{"compound": "HfCuGa2", "space_group": "Cmcm", "method": "BEEF-vdW", "density of states within about 0.2 eV of the Fermi energy [states/eV per atom]": 0.489}
{"compound": "Nb11Ru", "space_group": "Immm", "method": "GGA-PBEsol", "lowest optical phonon frequency at Γ (imaginary shown as negative) [cm-1]": 116.2}
{"compound": "AgSnO(PO4)", "space_group": "C2/c", "method": "r²SCAN", "cv at 298 K [kJ/(kg K)]": 0.417}
{"compound": "InSbO3", "space_group": "R3m", "method": "r²SCAN", "average electron effective mass [m₀]": 0.49}